Simulation summary

- trigonal BaMg₂As₂(0001)/cubic CaF₂(111) interface, coincidence cell 2: r2SCAN+rVV10 work of separation 0.542 J/m², shortest distance across 1.96 Å, interface dipole 0.622 eV
- Pm-3m SrTiO3(110) on Ia-3 Dy2O3(110): r2SCAN+rVV10 work of separation 1.37 J/m², shortest distance across 2.18 Å, interface dipole 1.84 eV
- P4/mmm TiAl(001) on P4/mmm MnGa(001): r2SCAN+rVV10 work of separation 5.12 J/m², shortest distance across 2.80 Å, contact potential -0.0756 eV
- Fm-3m Ir2P(110) on Fd-3m Bi2Sn2O7(110): r2SCAN+rVV10 (remark: this method failed a lab check: work of separation) work of separation 1.13 J/m²
- cubic SrO(100)/cubic HfO₂(111) interface: r2SCAN+rVV10 work of separation 0.45 J/m², shortest distance across 2.79 Å, interface dipole -0.36 eV
- trigonal NiTe₂(0001)/rhombohedral CrCl₃(0001) interface: r2SCAN+rVV10 (remark: this method failed a lab check: work of separation) work of separation 0.25 J/m²
- rhombohedral RbTbS₂(101̄4)/cubic Si(110) interface, coincidence cell 2: r2SCAN+rVV10 work of separation 0.819 J/m², shortest distance across 2.25 Å, interface dipole -2.08 eV
- tetragonal Ca₄As₂O(001)/monoclinic ZrSe₃(001) interface: r2SCAN+rVV10 work of separation 0.66 J/m², shortest distance across 2.92 Å, interface dipole -1.33 eV
- Pnma PtGe(101) on Pna21 BeSiN2(010), fit 2: r2SCAN+rVV10 (remark: this method failed a lab check: work of separation) work of separation 1.79 J/m²
- hexagonal LaSeF(101̄0)/monoclinic Al₂O₃(100) interface: r2SCAN+rVV10 work of separation 0.492 J/m², shortest distance across 1.85 Å, interface dipole -0.156 eV
- hexagonal WS₂(0001)/trigonal CaMg₂Bi₂(0001) interface: r2SCAN+rVV10 work of separation 0.39 J/m², shortest distance across 2.78 Å
- hexagonal Li₃P(0001)/orthorhombic Y₃TaO₇(110) interface: r2SCAN+rVV10 work of separation 1.05 J/m², shortest distance across 1.81 Å, interface dipole -0.769 eV
- rhombohedral NaLuS₂(101̄4)/cubic GaAs(110) interface: r2SCAN+rVV10 work of separation 0.527 J/m², shortest distance across 2.50 Å, interface dipole -0.856 eV
- orthorhombic PbZrO₃(001)/tetragonal InGaAs₂(001) [zincblende (100)] interface: r2SCAN+rVV10 work of separation 1.20 J/m², shortest distance across 1.88 Å, interface dipole -0.86 eV
- cubic HfMo₂(100)/cubic Ta(100) interface: r2SCAN+rVV10 work of separation 5.25 J/m², shortest distance across 2.50 Å, contact potential -0.15 eV
- cubic SrZrO₃(100)/tetragonal HfSiO₄(110) interface: r2SCAN+rVV10 work of separation 1.54 J/m², shortest distance across 2.08 Å, interface dipole -1.83 eV
- P21/c Ag2SiS3(001) on P42/mnm Bi2MgO6(100): r2SCAN+rVV10 work of separation 0.86 J/m², shortest distance across 1.59 Å, interface dipole 0.34 eV
- hexagonal NbB₂(112̄0)/tetragonal BaSrTi₂O₆(110) [perovskite (100)] interface: r2SCAN+rVV10 (remark: this method failed a lab check: work of separation) work of separation 1.84 J/m²
- Ccce AuSn4(010) on Imma SiB3(100): r2SCAN+rVV10 (remark: this method failed a lab check: work of separation) work of separation 2.58 J/m²
- cubic Lu₂O₃(100)/tetragonal AgTaF₆(001) interface: r2SCAN+rVV10 work of separation 1.95 J/m², shortest distance across 1.84 Å, interface dipole -0.33 eV
- rhombohedral Sb(0001)/tetragonal WB(001) interface: r2SCAN+rVV10 work of separation 1.42 J/m², shortest distance across 2.35 Å, contact potential -0.342 eV
- rhombohedral AlF₃(0001)/rhombohedral CaSnO₃(0001) interface: r2SCAN+rVV10 work of separation 0.308 J/m², shortest distance across 2.39 Å, interface dipole 0.609 eV
- cubic NbN(100)/cubic PbSe(100) interface: r2SCAN+rVV10 (remark: this method failed a lab check: work of separation) work of separation 0.991 J/m²
- Ir(111) on Sr-ended SrHfO3(010) (orthorhombic perovskite structure): r2SCAN+rVV10 (remark: this method failed a lab check: a work of adhesion's change between two substrates) work of separation 1.04 J/m², work of adhesion (at most twice the metal's surface energy) 1.04 J/m², contact angle 130 degrees